First-principles data

triclinic C26H20Eu2N4O18 (#2) / r²SCAN+rVV10 / hole mass (at 15° from b): 20 m_e / hole mass (at 19° from c): 36 m_e
trigonal BaRuVO6 (#149) / r2SCAN / hole mass (in the ab plane): 3.3 m_e / hole mass (along c): 42 m_e